First-principles data

compound & symmetry & system & theory & remark & result \\
\hline
KScPo2 & P63/mmc & - & DFT (PBEsol) & - & lattice constant a 4.336 Å; unit-cell edge length c 16.64 Å; crystal density 6.152 g/cm3; average nearest-neighbor distance ⟨dNN⟩ 3.140 Å \\
SrCaAs2 & P-62m & n-type carriers & HSE06 + SOC & - & maximum S²σ/τ at 300 K 45 ×10¹⁰ W/(m K² s); maximum S²σ/τ at 600 K 76 ×10¹⁰ W/(m K² s); maximum S²σ/τ at 900 K 100 ×10¹⁰ W/(m K² s) \\
CuPtCl5 & C2/c & - & r2SCAN+U+rVV10 & - & V/N 23.1 Å^3/atom \\
Tl3CoCl5 & I4/mcm & - & r2SCAN+U+rVV10 & - & calculated minimum direct energy gap 2.82 eV; bandgap calculated with spin–orbit coupling (SOC) 2.73 eV \\
MgAg4 & Immm & - & r2SCAN meta-GGA & - & reflectivity at 450 nm 78 %; reflectivity at 550 nm 85 %; reflectivity at 633 nm 91 %; reflectivity at 650 nm 92 % \\
K3GdF6 & P21/c & - & r2SCAN+D4 & - & spin magnetic moment of Gd 6.83 μB \\
non-crystalline GeSiSeS (atomic ratio Ge:Si:Se:S = 31:20:8.8:40.2) & - & - & r2SCAN+D3 & a learned potential made the glass & ΔEf -0.280 eV atom⁻¹ \\
Ba6Te3SeS2 & C2/m & F substituting for S (FS), defect formation energy minimized over growth conditions & r2SCAN+rVV10 with HSE06 band edges & - & defect formation energy at the valence band maximum (q = +1) -1.38 eV; defect formation energy at the valence band maximum (q = 0) 0.93 eV \\